Formula & Symmetry & Method & Remark & Result & experiment \\
\hline
monoclinic Na$_{2}$LiTl$_{3}$Cu$_{2}$In$_{2}$S$_{10}$ & C2, no. 5 & DFT (r2SCAN) & - & density 4.60 g/cm³; energy above competing phases 43 meV/atom; cohesive energy 3.28 eV/atom & - \\
Al$_{0.53}$Si$_{0.47}$O$_{1.372}$N$_{0.242}$ glass & - & r²SCAN+rVV10 & a learned potential made the glass & density 2.817 g/cm³; Young's modulus 130.946 GPa; mean coordination of the cations 4.247; mean bond length 1.748 Å; formation energy -2.742 eV/atom & - \\
rhombohedral TiV$_{3}$Te$_{8}$ & R-3m, no. 166 & r²SCAN+rVV10 & - & density 6.27 g/cm³ & - \\
monoclinic CdAlGeAs$_{3}$ & C2, no. 5 & r²SCAN+rVV10 & - & density 5.00 g/cm³; cohesive energy 3.34 eV/atom & - \\
hexagonal Ta$_{2}$OsAl$_{3}$ & P6$_{3}$/mmc, no. 194 & DFT-PBEsol & - & density 11.54 g/cm³; energy above competing phases 5 meV/atom; states at Fermi level 0.55 per eV per atom & - \\
Co$_{2}$CuSrF$_{8}$ & #65 & r²SCAN+U & - & density 4.34 g/cm³ & - \\
amorphous Zn65Ga23Al12 oxide & - & r²SCAN+rVV10 & a learned potential made the glass & density 5.117 g/cm³; Young's modulus 93.719 GPa; mean coordination of the cations 4.225; mean bond length 1.935 Å; formation energy -1.891 eV/atom & - \\
27R-SiC & R3m & DFT (r2SCAN) & - & density 3.22 g/cm³; energy above competing phases -299 meV/atom; cohesive energy 6.44 eV/atom & density 3.21 g/cm³ (27R); SiC (zincblende, F-43m): cohesive energy 6.37 eV per atom \\
80SiO$_{2}$-20MgO glass (mol%) & - & a learned potential & - & density 2.298 g/cm³; number density 69.052 atoms/nm³; mean coordination of the cations 4.106 & - \\
triclinic BaBiO$_{3}$ & P-1, no. 2 & DFT (r2SCAN) & - & density 7.69 g/cm³; energy above competing phases 49 meV/atom; cohesive energy 4.51 eV/atom & BaBiO3 (orthorhombic): density 7.88 g/cm³ \\
trigonal Nb$_{4}$Pb$_{2}$C$_{3}$ & P-3m1, no. 164 & DFT (r2SCAN) & - & density 9.19 g/cm³; cohesive energy 6.47 eV/atom; states at Fermi level 0.305 per eV per atom & - \\
tetragonal Sc$_{3}$InGa$_{2}$ & P4/mmm, no. 123 & DFT (r2SCAN) & - & density 5.44 g/cm³ & - \\
monoclinic NaAgGaAlO$_{4}$ & C2, no. 5 & DFT (r2SCAN) & - & density 4.710 g/cm³; mean distance to the nearest neighbour 1.921 Å; lattice constant a 7.132 Å; lattice constant b 24.23 Å; lattice constant c 5.031 Å; β of the conventional cell 134.8 ° & - \\
monoclinic ScTi$_{3}$Mn$_{8}$ & Cm, no. 8 & DFT (r2SCAN) & - & density 5.89 g/cm³; cohesive energy 3.78 eV/atom; states at Fermi level 0.66 per eV per atom & - \\
monoclinic ThZr$_{2}$GeO$_{8}$ & C2, no. 5 & DFT (r2SCAN) & - & density 6.94 g/cm³; cohesive energy 7.01 eV/atom & - \\
CrB-type YGe & - & optB86b-vdW & - & density 5.98 g/cm³; energy above competing phases -43 meV/atom; states at Fermi level 0.49 per eV per atom & - \\
Ag2CuMnF8 & C2 & r²SCAN+U & - & density 4.94 g/cm³ & - \\
rhombohedral Y$_{2}$Si$_{5}$ & R-3m, no. 166 & DFT (r2SCAN) & - & density 3.84 g/cm³; energy above competing phases 132 meV/atom; cohesive energy 4.93 eV/atom; states at Fermi level 0.45 per eV per atom & - \\
68.4TiO$_{2}$-31.6La$_{2}$O$_{3}$ glass (mol%) & - & r²SCAN+rVV10 & a learned potential made the glass & density 5.236 g/cm³; Young's modulus 88.352 GPa; mean coordination of the cations 6.391; mean bond length 2.256 Å; formation energy -3.589 eV/atom & - \\
Si$_{0.84}$Sc$_{0.16}$O$_{1.062}$N$_{0.572}$ glass & - & a learned potential & - & density 2.766 g/cm³; number density 78.651 atoms/nm³; mean coordination of the cations 4.227 & - \\
Ca4MgIr & C2/c & DFT (r2SCAN) & elastically unstable & density 3.33 g/cm³ & - \\
Cs3AuGe4 & Pmmn & DFT (r2SCAN) & - & density 4.99 g/cm³; energy above competing phases -54 meV/atom; cohesive energy 2.97 eV/atom & - \\
thortveitite (Sc$_{2}$Si$_{2}$O$_{7}$) & - & DFT (r2SCAN) & - & density 3.39 g/cm³; energy above competing phases -31 meV/atom; cohesive energy 6.83 eV/atom & density 3.39 g/cm³ \\
tetragonal NaBeN & I4$_{1}$/acd, no. 142 & DFT (r2SCAN) & - & density 2.36 g/cm³; energy above competing phases -46 meV/atom; cohesive energy 3.97 eV/atom & - \\
W3Te4Se2 & P-6m2 & r²SCAN+rVV10 & - & density 9.12 g/cm³ & - \\
rhombohedral AlVAs$_{2}$O$_{6}$ & R3, no. 146 & r²SCAN+rVV10 & - & density 4.20 g/cm³; energy above competing phases 42 meV/atom; cohesive energy 5.32 eV/atom & - \\
monoclinic Y$_{2}$ScNi$_{2}$Bi$_{5}$ & C2/m, no. 12 & r²SCAN+rVV10 & - & density 8.98 g/cm³; energy above competing phases 23 meV/atom; cohesive energy 4.19 eV/atom; states at Fermi level 0.13 per eV per atom & - \\
orthorhombic Y$_{3}$Ni$_{2}$CuSi$_{5}$Se & Pmmn, no. 59 & DFT (r2SCAN) & - & density 5.45 g/cm³; energy above competing phases 58 meV/atom; cohesive energy 5.22 eV/atom; states at Fermi level 0.23 per eV per atom & - \\
Si$_{30}$Ge$_{17}$Se$_{53}$ glass & - & r²SCAN+rVV10 & a learned potential made the glass & density 3.738 g/cm³; Young's modulus 24.632 GPa; mean coordination 2.907; mean bond length 2.370 Å; formation energy -0.237 eV/atom & - \\
Si$_{0.84}$Sr$_{0.16}$O$_{0.364}$N$_{0.984}$ glass & - & r²SCAN+rVV10 & a learned potential made the glass & density 3.14 g/cm³ & - \\
Cu2TeI5Br & P1 & r²SCAN+D3(BJ) & - & density 5.237 g/cm³; mean distance to the nearest neighbour 2.502 Å; lattice constant a 7.169 Å; lattice constant b 7.213 Å; lattice constant c 7.948 Å; mean distance from Br to its nearest neighbour 2.347 Å & - \\
BaCaBiAsO6 & R3 & DFT (r2SCAN) & - & density 6.690 g/cm³; mean distance to the nearest neighbour 2.040 Å; lattice constant a 5.869 Å; lattice constant c 13.91 Å; mean distance from the As site to its 6 nearest neighbours 1.868 Å & - \\